Calculated properties

Formula; Symmetry; Method; Fermi-level density of states [per eV per atom]
Zr4GeC3; P63/mmc; r²SCAN; 0.24
ordered Hf₀.₅Ti₀.₅Si; Pmc2₁, no. 26; r²SCAN; 0.22
Ca3 La1 Te4; Cmmm, no. 65; r2SCAN+rVV10; 0.29
Ca2La; Cmcm; r²SCAN; 0.78
La8 O1 P3 Te4; R3̄m, no. 166; r2SCAN+rVV10; 0.43
C2 In1 Zr4; R3̄m, no. 166; r²SCAN; 0.31
Co1 Ga4 La1; Cmcm, no. 63; r²SCAN; 0.37
La4AuAl12; Im-3m; r²SCAN; 0.39
Al1 C1 Mn1 Mo1; P3̄m1, no. 164; r²SCAN; 0.34
P1 Ru1 Y1; Pnma, no. 62; r²SCAN; 0.38
La2 Ni1 Rh4 Sn3; P4̄m2, no. 115; r²SCAN; 0.62
In9 Y3 Zn2; Immm, no. 71; r²SCAN; 0.29